DFT results

Compound	Symmetry	System	Theory	Remark	Result
hydrogenated amorphous silicon, with 10% H	-	-	r²SCAN+rVV10	a learned potential made the glass	density 2.16 g/cm³
Al₂GaP₃	Cc, no. 9	C at the P position, Wyckoff position 4a at (0.38, 0.25, 0.63), chemical potentials most favourable to the defect	r²SCAN with HSE06 band edges	-	formation energy with Fermi level at valence band top (charge 0) 2.23 eV; formation energy with Fermi level at valence band top (charge -1) 2.31 eV
GePdU	Pnma, no. 62	-	r2SCAN	-	bulk modulus 102 GPa
CoMo₂Rh	Pmmm, no. 47	-	r2SCAN	-	states at the Fermi level per eV per atom of its element (Mo 4d) 0.54; states at the Fermi level per eV per atom of its element (Co 3d) 0.47; states at the Fermi level per eV per atom of its element (Rh 4d) 0.30
CoAsO4	C2/m	at 2 GPa	GW (G0W0 from r²SCAN)	-	theoretical band gap 3.09 eV
Zr2Zn16Ga	R3m	-	r2SCAN	-	interband ε2 (3 eV) 33; interband ε2 (5 eV) 6.6
MoIr on GaN(101̄0)	-	-	r2SCAN	-	interface energy 2.40 J/m²
Mn₆N	C2/m, no. 12	-	r2SCAN	-	shear modulus 69 GPa; Young's modulus 162 GPa
Na₆PdSi₂	R3̄m, no. 166	-	r2SCAN	-	density 2.31 g/cm³; energy above competing phases 86 meV/atom; cohesive energy 2.29 eV/atom; states at Fermi level 0.27 per eV per atom
Ag3TcBr2F6	C2/m	-	HSE06	-	theoretical gap of one spin 2.97 eV
La2AuSb4	P-4m2	Sn substituting for Sb (site 2 of 3), 12.5% Sn	HSE06	doubtful	density of states within about 0.4 eV of the Fermi level 0.344 states/eV per atom
AlCu₇Y₂	P4̄m2, no. 115	-	r2SCAN	-	colour CIELAB (L*) 84; colour CIELAB (a*) 4; colour CIELAB (b*) 14; colour CIELAB (C*) 14
BMg₂O₅Sc	P2/m, no. 10	-	r2SCAN	-	theoretical band gap 3.89 eV
N₄ScTi₅	C2/m, no. 12	(100) surface	r2SCAN	-	surface energy 1.70 J/m²
BaSr4Ca	P4/mmm	(110) surface, 6.7 Å film	HSE06	doubtful: the cells may differ in a second way, such as a distortion that only some of them made, so their differences needn't come from the stated change	density of states within about 0.2 eV of the Fermi level 1.068 states/eV per atom
TiGe₂(111)/Ga₂Te₅(101) junction	-	-	r²SCAN+rVV10	-	shortest distance across 2.41 Å; interface dipole -0.14 eV